First-principles data

rhombohedral CuGeF₆ (R3̄) by PBEsol+DMFT → largest long-lived d-shell local moment in the paramagnetic state 0.960 μ_B, largest instantaneous d-electron local moment 0.982 μ_B
orthorhombic Sr₂BN₂F (Pnma), H interstitial (Hᵢ), in the growth that favours it most by r2SCAN with HSE06 band edges → formation energy (E_F = E_g/2) 1.23 eV
YAu4ZnAl2 (R-3m) by DFT (r2SCAN) → ⟨q_Bader⟩(Y) 1.84 e, ⟨q_Bader⟩(Au) -1.45 e, ⟨q_Bader⟩(Zn) 0.60 e, ⟨q_Bader⟩(Al) 1.68 e
orthorhombic Pd₈GaAl₂ (Immm) by DFT (r2SCAN) → heat of formation -0.61 eV per atom
tetragonal FeMoSbO₆ (P4₂nm) by r2SCAN+U shifted to the HSE06 gap → ordinary refractive index at 589 nm 2.82, c-axis refractive index at 589 nm 2.61
tetragonal Fe₂CoGe (P4/mmm), +1% biaxial strain in the (100) plane by PBEsol+DMFT → largest long-lived d-shell local moment in the paramagnetic state 2.068 μ_B, largest instantaneous d-electron local moment 2.459 μ_B
Ra3CaPb2O6 (P-3m1) by DFT (r2SCAN) → E above hull 0.0 meV atom⁻¹, cohesive energy (E_coh) 4.73 eV per atom, density ρ 8.24 g/cm^3, formation energy with SOC -2.279 eV per atom
elpasolite Cs₂KCuF₆, -2.4% biaxial strain in the (111) plane, other dimensions held by DFT-PBEsol → lowest zone-center optical phonon frequency (negative if imaginary) 67.59 cm^-1